First-principles data

When monoclinic RbAuI2Cl2 (space group P2_1/c, No. 14) is calculated with r2SCAN+rVV10, the average Rb Bader charge is 0.86 e, the average Au Bader charge is 0.48 e, the average I Bader charge is -0.21 e and the average Cl Bader charge is -0.46 e. When orthorhombic ferric arsenate (FeAsO4) (space group Imma, No. 74) is calculated with r2SCAN+U, the average Fe Bader charge is 2.02 e, the average As Bader charge is 2.85 e and the average O Bader charge is -1.22 e.